| Crystal | Symmetry | System | Functional | Remark | Result | measured |
|---|---|---|---|---|---|---|
| LaBi2O4Cl | No. 123 | - | PET-OMat-S (machine-learned potential) | - | lowest optical-branch frequency at the BZ center (negative for an imaginary mode) 44.65 1/cm | - |
| Sr2MgRhO5 | No. 36 | - | DFT (r2SCAN) | - | first-neighbor distance r(Mg–O) 1.93 Å; first-neighbor distance r(Rh–O) 2.01 Å; first-neighbor distance r(Sr–O) 2.42 Å | - |
| RbCr2F12 | P1 | - | r2SCAN+U+rVV10 | - | net magnetization 0.07 μB/atom | - |
| Ba2GeBiAs | No. 11 | - | r2SCAN+rVV10 | - | optical reflectivity R at 450 nm 35 %; optical reflectivity R at 550 nm 33 %; optical reflectivity R at 633 nm 34 %; optical reflectivity R at 650 nm 34 % | - |
| Ga2Al3PSb4 | R3m | - | DFT (PBEsol) | - | lowest optical-branch frequency at the BZ center (negative for an imaginary mode) 36.12 1/cm | - |
| caesium hexachloroplumbate(IV) | No. 225 | - | r2SCAN + spin-orbit coupling | - | undoped electrical conductivity over relaxation time at 900 K 0.00055 ×10¹⁸ per Ω m s | - |
| C15H16Cl4S2Sn | No. 15 | - | r2SCAN+rVV10 | - | ΔH_f -0.20 eV atom⁻¹ | - |
| La4Bi2S9 | Pnma | Zr on La's site, site 4c at 0.05 0.25 0.24 | r2SCAN+rVV10 with HSE06 band edges | - | trap level E_t − E_v (+/-) 1.56 eV; trap depth E_c − E_t (+/-) 0.15 eV | - |
| BaSr3F8 | No. 221 | strontium-site vacancy (V_Sr) | hybrid DFT (HSE06) | further charges may be stable | trap level E_t − E_v (-/2-) 1.62 eV; trap depth E_c − E_t (-/2-) 7.01 eV | - |
| garnet-type Sr3Sc2Ge3O12 | - | - | DFT (r2SCAN) | - | first-neighbor distance r(Ge–O) 1.77 Å; first-neighbor distance r(Sc–O) 2.12 Å; first-neighbor distance r(Sr–O) 2.51 Å | - |
| Hf3Ir2Si3 | Cmcm | - | DFT (r2SCAN) | - | optical reflectivity R at 450 nm 46 %; optical reflectivity R at 550 nm 45 %; optical reflectivity R at 633 nm 47 %; optical reflectivity R at 650 nm 47 % | - |
| Ge3Si7 | No. 44 | [010] axis strained uniaxially by +1% | r2SCAN+rVV10 | - | calculated bandgap energy 0.52 eV | Si0.70Ge0.30 (alloy, amorphous): optical gap = 1.5 eV (film, hydrogenated (a-Si1-xGex:H)) |